Calculated properties

1. ThPb3 (Pm-3m), neutral Th vacancy, Th-rich: DFT (r2SCAN) formation energy before geometry optimization 1.74 eV
2. IrMgNaO₄ (Imma, no. 74): hybrid DFT (HSE06) largest sphere-integrated Ir moment magnitude 0.88 μ_B, largest sphere-integrated O moment magnitude 0.26 μ_B
3. SnMnF₆ (Fm3̄m, no. 225): r2SCAN+U principal component of the electric field gradient at the manganese site 0.038 ×10²¹ V/m², manganese electric field gradient (EFG) asymmetry parameter 0.00, magnitude of e²qQ/h at the Mn site 0.301 MHz, position of the highest-frequency peak in the manganese NQR spectrum 0.090 MHz, principal component of the electric field gradient at the tin site 0.019 ×10²¹ V/m², tin electric field gradient (EFG) asymmetry parameter 0.00
4. Co₅V₂Ta (I4/mmm, no. 139), (100) surface, 5.4 Å thick film: DFT (PBEsol) net magnetic moment μ 0.26 μ_B/atom